With r²SCAN+rVV10, we obtain for Cs3Ca2CdCl9 (space group P-3m1) an energy above the convex hull of 0.0 meV atom⁻¹, a cohesive energy of 3.74 eV per atom and a crystallographic density Dx of 3.35 g/cc. Calculations on CsRbSnF₄ (space group I4mm, No. 107) with r²SCAN+rVV10 yield an energy above the convex hull of 69 meV atom⁻¹, a cohesive energy of 3.97 eV per atom, a crystallographic density Dx of 4.30 g/cc and a SOC-corrected formation energy of -2.734 eV per atom. Calculations on TlCeSn2Br8 (space group P2/m) with r²SCAN+U yield an energy above the convex hull of 56 meV atom⁻¹ and a crystallographic density Dx of 4.49 g/cc. Calculations on MnNi₂Pt₉ (space group P4/mmm, No. 123) with DFT-r2SCAN yield an energy above the convex hull of 13 meV atom⁻¹, a cohesive energy of 5.53 eV per atom, a crystallographic density Dx of 18.39 g/cc and a SOC-corrected formation energy of -0.214 eV per atom. Calculations on niobium(IV) oxide (NbO₂) (space group I4₁/a, No. 88) with DFT-r2SCAN yield an energy above the convex hull of 0.0 meV atom⁻¹, a cohesive energy of 6.83 eV per atom and a crystallographic density Dx of 5.90 g/cc. Measurements on NbO2 (tetragonal, I41/a) find a cohesive energy of 6.9272 eV per atom (0 K) and a density of 5.9 g/cm³ (theoretical density). With r²SCAN+rVV10, we obtain for Cs₃Rb₂NaAs₂ (space group P3m1, No. 156) an energy above the convex hull of 63 meV atom⁻¹, a cohesive energy of 1.81 eV per atom and a crystallographic density Dx of 3.62 g/cc. With r²SCAN+rVV10, we obtain for BaCaTe2 (space group R3m) an energy above the convex hull of 80 meV atom⁻¹, a cohesive energy of 4.30 eV per atom, a crystallographic density Dx of 4.82 g/cc and a SOC-corrected formation energy of -1.933 eV per atom. Calculations on RbAgHfF6 (space group P-31c) with DFT-r2SCAN yield an energy above the convex hull of 46 meV atom⁻¹, a cohesive energy of 4.91 eV per atom, a crystallographic density Dx of 4.49 g/cc and a SOC-corrected formation energy of -3.210 eV per atom.